Computed values

compound & symmetry & system & method & remark & result \\
\hline
Hg$_2$CsI$_5$ & #11 & - & r2SCAN, of the electrons alone, at long wavelengths & - & birefringence magnitude 0.371; optical refractive index 2.158 \\
Zn$_9$HfMg$_2$ & #166 & - & DFT-r2SCAN & - & heat of formation -0.12 eV atom⁻¹ \\
CuAu-I ordered In$_{0.5}$Ga$_{0.5}$As & - & pair made of a H interstitial defect and Sn substituting for In (H$_\text{i}$–Sn$_\text{In}$), an ordered alloy & DFT-r2SCAN & - & metastable (+/0) defect level above the top of the valence band -0.08 eV \\
2H-moly disulfide & #194 & Ru interstitial defect (Ru$_\text{i}$), in the growth that favours it most & r2SCAN+rVV10 with HSE06 band edges & further charges may be stable & defect formation energy E^f for a mid-gap Fermi level 2.81 eV \\
PbSr$_6$O$_8$ & #225 & - & r2SCAN shifted to the HSE06 gap & - & direct absorption onset at α = 10 μm⁻¹ 4.16 eV; direct optical absorption coefficient α at λ = 589 nm 0.00 per μm; ideal solar cell efficiency for a 0.5 μm thick absorber with direct absorption only 3.1 % \\
CuNdSb$_2$ & #129 & - & DFT-r2SCAN & - & crystal density 7.78 g/cm^3; formation energy ΔE$_{cp}$ relative to the most competing phases -8 meV/atom; total DOS at the Fermi energy 0.32 per eV per atom \\
TbTlSe$_2$ & #166 & - & r2SCAN+rVV10 & - & average on-site harmonic force constant for thallium 26 N/m; average on-site harmonic force constant for terbium 116 N/m; average on-site harmonic force constant for selenium 84 N/m \\
MnFe4Co4Ni & P4mm & +3% uniaxial strain along [110], other dimensions held & DFT-PBEsol & - & magnetization M 1.53 μB/atom \\